Calculated properties

AlZrZn2 [P4/mmm]; r2SCAN; bulk resistivity × MFP, basal plane: 8.435 10⁻¹⁶ Ω m²; ρλ product along [001]: 21.11 10⁻¹⁶ Ω m²
CaMgAu2Al [I-4m2]; PBEsol; bulk resistivity × MFP, basal plane: 9.926 10⁻¹⁶ Ω m²; ρλ product along [001]: 14.07 10⁻¹⁶ Ω m²; νH: 0.390